Computed values

With PBE+U, we obtain for RbMnTa$_{2}$O$_{7}$ [Pmc2$_{1}$] a volume of the conventional unit cell of 307.1 Å³ and a number of formula units Z of 2.

Calculations on InAlPAs [Pmm2] with WC yield a unit cell volume of 95.91 Å³, a number of formula units Z of 1 and a volume per atom of 23.98 Å³.

Calculations on Ta5Ge3 [I4/mcm] with r2SCAN yield a conventional cell volume of 527.0 Å³ and a number of atoms in the cell of 32.

With PBEsol, we obtain for Mg$_{4}$ScSe$_{5}$ [I4/mmm] a volume of the unit cell (Z = 2) of 404.3 Å³.

With r2SCAN, we obtain for Bi$_{3}$GaSb$_{2}$O$_{11}$ [Pc] a unit cell volume of 863.6 Å³ and a number of formula units Z of 4.

With PET-OMat-S (machine-learned potential), we obtain for MgPd$_{5}$Ag$_{4}$ [P4/mmm] a cell volume V of 164.5 Å³ and a number of atoms in the cell of 10.

Calculations on SrLaZnSbO6 [F-43m] with MACE-MPA-0+D3(BJ) (machine-learned potential) yield a unit cell volume (Z = 4) of 513.2 Å³.

Calculations on Ag$_{8}$ZrTe$_{6}$ [R$\bar{3}$] with r2SCAN+rVV10 yield a unit cell volume (hexagonal axes, Z = 3) of 1103 Å³.

Calculations on Nb$_{2}$OSi [C2] with SevenNet-0 (machine-learned potential) (remark: doubtful: it relaxed to a cell whose proportions differ from the given one's by over 8%) yield a unit cell volume of 115.0 Å³ and a number of formula units Z of 2.

Calculations on B$_{2}$O$_{2}$S [P1] with r2SCAN yield a unit cell volume (15 atoms) of 253.5 Å³.

Calculations on Ba2TiVS6 [P-3m1] with MACE-MPA-0 (machine-learned potential) yield a unit cell volume of 229.1 Å³ and a number of formula units Z of 1.

Calculations on BaCuP [P6$_{3}$/mmc] with LDA yield a unit cell volume of 130.9 Å³ and a number of atoms in the cell of 6.

Calculations on Ba$_{2}$LaPt$_{3}$Sn$_{3}$ [R32] with HSE06 yield a volume of the unit cell (hexagonal axes) of 749.4 Å³ and a number of formula units Z of 3.

Calculations on CaCdO$_{2}$ [P4/mmm] with MACE-MPA-0 (machine-learned potential) yield a unit-cell volume of 55.23 Å³, a number of atoms in the cell of 4 and a volume per atom of 13.81 Å³.

Calculations on Ag$_{2}$Ga$_{2}$SeS$_{3}$ [P1] with SevenNet-l3i5 (machine-learned potential) (remark: doubtful) yield a unit cell volume of 372.8 Å³, a number of atoms in the cell of 16 and a volume per atom of 23.30 Å³.

Calculations on IrCo2NiGa4 [R-3m] with HSE12s (remark: doubtful) yield a volume of the conventional unit cell (hexagonal axes) of 313.4 Å³, a number of formula units Z of 3 and a volume per atom of 13.06 Å³.

Calculations on Pb$_{3}$C$_{2}$Ge [Imm2] with MACE-MPA-0 (machine-learned potential) yield a volume of the unit cell (12 atoms) of 267.8 Å³.

Calculations on BaAlGaO$_{4}$ [P6$_{3}$] with HSE06 yield a unit cell volume of 216.2 Å³, a number of atoms in the cell of 14 and a volume per atom of 15.44 Å³.

With SevenNet-0 (machine-learned potential), we obtain for CuHfN$_{2}$ [P3m1] a unit cell volume of 47.90 Å³, a number of formula units Z of 1 and a volume per atom of 11.98 Å³.

Calculations on Pb2ZrNbO6 [P4/mmm] with r2SCAN yield a unit-cell volume of 139.0 Å³ and a number of atoms in the cell of 10.

With r2SCAN, we obtain for Ba2Sb2O7 [Cmcm] a volume of the conventional unit cell (Z = 4) of 662.7 Å³ and a volume per atom of 15.06 Å³.

Calculations on Co$_{3}$GaGe$_{2}$ [P6/mmm] with r2SCAN yield a unit cell volume of 82.38 Å³ and a number of atoms in the cell of 6.

With r2SCAN, we obtain for Mg$_{2}$GeSiP$_{4}$ [I$\bar{4}$] a unit cell volume of 343.2 Å³, a number of atoms in the cell of 16 and a volume per atom of 21.45 Å³.

With HSE06+D3, we obtain for C$_{22}$H$_{18}$B$_{2}$ [P2$_{1}$/c] a cell volume V of 782.2 Å³, a number of formula units Z of 2 and a volume per atom of 9.312 Å³.